Simulation summary

r2SCAN gives La4O4TeSe2 (Amm2) a ρ of 6.18 g/cm3, a decomposition energy ΔE_d (compound minus competing phases) of 25 meV atom⁻¹ and an E_coh per atom of 6.19 eV per atom. LAK gives Al3IrCo2 (P-3m1, No. 164) (remark: doubtful: it includes the strain energy of another functional's geometry) an enthalpy of mixing ΔH_mix from the Pm-3m end members CoAl and IrAl of -13.15 meV atom⁻¹. PBE gives Rh3Ru4Sc8 (Pm-3m, No. 221) a formation energy from the elements of -0.70 eV per atom. PBEsol gives RuLi2Ge (F-43m, No. 216) a magnetic moment of 0.00 Bohr magnetons per atom. r2SCAN predicts that Ir2CaB2 (Fddd, No. 70) has a magnetic moment of 0.00 Bohr magnetons per atom. r2SCAN+rVV10 predicts that tetragonal AuCsCl3 perovskite has a formation energy from the elements of -1.32 eV per atom. r2SCAN predicts that TcMoLi2O6 (R3, No. 146) has a V/N of 10.0 Å³/atom. r2SCAN+rVV10 predicts that 4H-ZnS (P6_3mc, No. 186) has a ρ of 4.18 g/cm3, a decomposition energy ΔE_d (compound minus competing phases) of -569 meV atom⁻¹ and an E_coh per atom of 3.35 eV per atom. When ZnS (phase not stated) is measured, the cohesive energy is 3.16 eV per atom. When ZnS (wurtzite 2H, P63mc) is measured, the density is 4.09 g/cm³ (X-ray density).